r²SCAN gives Hf2PaLi3Se6 (space group C2/m) a mean Bader effective charge QB of Li of 0.91 e, a mean Bader effective charge QB of Pa of 1.89 e, a mean Bader effective charge QB of Hf of 1.79 e and a mean Bader effective charge QB of Se of -1.36 e. r²SCAN gives Ir4ScSr2Ge3 (space group P-4m2) a mean Bader effective charge QB of Sr of 1.39 e, a mean Bader effective charge QB of Sc of 1.54 e, a mean Bader effective charge QB of Ir of -1.19 e and a mean Bader effective charge QB of Ge of 0.14 e. r²SCAN predicts that AlBa3N3 (space group P63/m) has a mean Bader effective charge QB of Ba of 1.34 e, a mean Bader effective charge QB of Al of 2.26 e and a mean Bader effective charge QB of N of -2.09 e. r²SCAN gives Mn5Si2 (space group P41212) a mean Bader effective charge QB of Mn of 0.28 e and a mean Bader effective charge QB of Si of -0.70 e. r²SCAN gives TcSr2O4 (space group I4/mmm) a mean Bader effective charge QB of Sr of 1.60 e, a mean Bader effective charge QB of Tc of 2.07 e and a mean Bader effective charge QB of O of -1.32 e. r²SCAN+rVV10 gives PtKPS4 (space group I4/mcm) a mean Bader effective charge QB of K of 0.84 e, a mean Bader effective charge QB of Pt of 0.28 e, a mean Bader effective charge QB of P of 1.41 e and a mean Bader effective charge QB of S of -0.63 e. r²SCAN predicts that Al6Ag2Pd (space group Immm) has a mean Bader effective charge QB of Pd of -3.60 e, a mean Bader effective charge QB of Ag of -2.74 e and a mean Bader effective charge QB of Al of 1.51 e. r²SCAN+rVV10 gives Rb3CmAt6 (space group C2) a mean Bader effective charge QB of Rb of 0.81 e, a Bader partial charge averaged over Cm sites of 1.73 e and a mean Bader effective charge QB of At of -0.69 e. r²SCAN+U+rVV10 predicts that Mn3ZnO10 (space group P-1) has a mean Bader effective charge QB of Zn of 1.36 e, a mean Bader effective charge QB of Mn of 2.00 e and a mean Bader effective charge QB of O of -0.74 e. r²SCAN+rVV10 predicts that Hf2SbSe2 (space group R-3m) has a mean Bader effective charge QB of Hf of 1.82 e, a mean Bader effective charge QB of Sb of -1.51 e and a mean Bader effective charge QB of Se of -1.06 e. r²SCAN+U gives Mn2C3O9 (space group P-1) a mean Bader effective charge QB of Mn of 1.94 e, a mean Bader effective charge QB of C of 2.41 e and a mean Bader effective charge QB of O of -1.23 e. r²SCAN predicts that GaZn4Au3Ba2 (space group P-4m2) has a mean Bader effective charge QB of Ba of 1.31 e, a mean Bader effective charge QB of Au of -1.01 e, a mean Bader effective charge QB of Zn of 0.16 e and a mean Bader effective charge QB of Ga of -0.23 e. r²SCAN+rVV10 predicts that Hg2LiKCl6 (space group R-3) has a mean Bader effective charge QB of K of 0.88 e, a mean Bader effective charge QB of Li of 0.91 e, a mean Bader effective charge QB of Hg of 0.94 e and a mean Bader effective charge QB of Cl of -0.61 e. r²SCAN predicts that CoTi6Se2 (space group P-62m) has a mean Bader effective charge QB of Ti of 0.96 e, a mean Bader effective charge QB of Co of -2.29 e and a mean Bader effective charge QB of Se of -1.73 e. r²SCAN+rVV10 predicts that C15H13BrN2 (space group P-1) has a mean Bader effective charge QB of C of 0.13 e, a mean Bader effective charge QB of H of 0.06 e, a mean Bader effective charge QB of N of -1.28 e and a mean Bader effective charge QB of Br of -0.10 e. r²SCAN gives Cu6IO8Br (space group Fm-3m) a mean Bader effective charge QB of Cu of 1.16 e, a mean Bader effective charge QB of I of 2.33 e, a mean Bader effective charge QB of Br of -0.71 e and a mean Bader effective charge QB of O of -1.07 e.